DFT results

HfTa4Nb2C7 (C2/m), neutral Ta vacancy (site 2 of 2), 28-atom cell, from the pure elements | r²SCAN+SOC (remark: doubtful: it includes the strain energy of another functional's geometry) | ΔE<sub>f</sub> 4.42 eV
rubidium sodium neptunium sulfide Rb<sub>2</sub>NaNpS<sub>4</sub> (P2/m) | r²SCAN+rVV10 | density of states effective mass for electrons 8.0 m0 | conduction band effective density of states N<sub>c</sub> at 300 K 5.7e+20 cm^-3 | gap to the next-higher conduction band in the same spin channel 0.00 eV | hole mass 3.5 m0 | hole density-of-states effective mass 5.9 m0 | N<sub>v</sub> at 300 K 3.6e+20 cm^-3